First-principles data

formula, space group, case, method, remark, result, expt.
La2SnSe4, C2/m, constrained to the Y2SnSe4 lattice, PBEsol, -, theoretical E_g (direct) 1.079 eV, -
Sr5SeS4, C2/m, "F substitutional on Se (F_Se), at the defect's most favorable μ limit", r2SCAN+rVV10 with HSE06 band edges, further charges may be stable, defect formation energy E^f for a mid-gap Fermi level -0.34 eV, -
La6CuTe5, C2/m, -, r2SCAN+rVV10, -, G-modulus 26.9 GPa; Young's modulus (Y) 69.7 GPa; Poisson ratio (ν) 0.30; mass density 6.45 g/cm^3; modulus of hydrostatic compression 57.0 GPa; universal elastic anisotropy (A_U) 2.0, -
alpha-B, R-3m, "+2.4% biaxial strain in the (0001) plane, other dimensions held", r2SCAN+D4, -, lowest optical phonon frequency at Γ (imaginary shown as negative) 481.6 cm^-1; average ε_∞ 8.974; direction-averaged n(0) 2.996; signed birefringence (n_ε − n_ω) -0.438, "unstrained B (beta-rhombohedral, R-3m): electronic permittivity = 8.4 (polycrystal, short-wavelength side of the 21 um absorption band); unstrained B (phase not stated): refractive index = 3.2 (at 1000 nm)"
Yb5Pb3, P63/mcm, dilute Sn solute, r²SCAN, it replaces Pb; with a chemical potential of -0.84 eV for the replaced atom, solution energy relative to the elemental solute -1.07 eV, -
BaCuP, P-6m2, at 600 K, r²SCAN, -, cubic anharmonicity of the forces at classical thermal amplitudes as a percentage of the harmonic term 28; 100 × τ_4ph⁻¹/τ_total⁻¹ for heat-carrying modes 11; tunnelling contribution as a percentage of thermal conductivity 3, -
Mn7Rh8P, Pm-3m, "double counting: fixed, kelvin: 600", r2SCAN+DMFT at 600 K with a fixed double counting, -, relative DMFT spectral weight of the magnetic ions at the poorer gap edge (taken as 0 for no gap or a gap set by a wide band) 0.00 %, -
HfPd7Ga2, I4/mmm, -, r²SCAN, -, Ga 4p electron count per atom (filled states) 2.1; Ga 4p-band center vs. E_F (occupied states) -3.61 eV, -